Computed values

## Na2H6SnO6 in R-3, no. 148, freestanding sheet, 2-layer-thick film
PBE+D3(BJ) results
cleaving energy: 0.53 J m-2

## 4H(b)-tantalum diselenide, freestanding sheet, 3-layer-thick film
PBE+D3(BJ) results
remark: doubtful
cleaving energy: 0.66 J m-2